DFT results

Calculations on InTi$_2$ in I4/mmm, #139 with LAK yield a density of states within about 0.2 eV of the Fermi level of 0.982 states/eV per atom and a mean Fermi velocity of 2.814 10⁵ m/s.